Simulation summary

Calculations on C32H26P2O4 (P-1) with r²SCAN+D3(BJ) yield a unit-cell volume of 601.1 Å³, a number of atoms in the cell of 64 and a volume per atom of 9.393 Å³.
Calculations on CuCo2Ni2 (C2/m) with MACE-MPA-0 (machine-learned potential) yield a cell volume (Z = 2) of 111.5 Å³.
With r²SCAN+SOC, we obtain for TaLiF6 (Fm-3m) a unit cell volume of 478.7 Å³, a number of formula units Z of 4 and a volume per atom of 14.96 Å³.
Calculations on Y2La2O (P4/mmm) with r²SCAN+rVV10 yield a unit-cell volume of 132.5 Å³ and a number of atoms in the cell of 5.
Calculations on Al2CaSi2 (P-3m1) with PET-MAD-S 1.6 (machine-learned potential) yield a unit cell volume (Z = 1) of 105.9 Å³.
With GGA-PBEsol, we obtain for PdZrSi3 (P2/m) a cell volume (10 atoms) of 162.4 Å³.
With GGA-PBE, we obtain for C15 HfZn2 (Fd-3m) a unit cell volume of 390.2 Å³, a number of formula units Z of 8 and a volume per atom of 16.26 Å³.
Calculations on cubic GeSe with GGA-PBE yield a volume of the unit cell of 183.1 Å³ and a number of atoms in the cell of 8.
Calculations on LiAgHgSiSe4 (Pc) with SevenNet-l3i5 (machine-learned potential) yield a unit cell volume of 416.5 Å³ and a number of formula units Z of 2.
With PET-MAD-S 1.6 (machine-learned potential), we obtain for ω-Zr a volume of the conventional unit cell (3 atoms) of 69.71 Å³ and a volume per atom of 23.24 Å³.
Calculations on RbBrF2 (R-3m) with r²SCAN yield a unit cell volume (hexagonal axes, 12 atoms) of 324.2 Å³.
Calculations on PtRh2LaB (P4/mmm) with optB88-vdW yield a unit cell volume of 80.84 Å³ and a number of formula units Z of 1.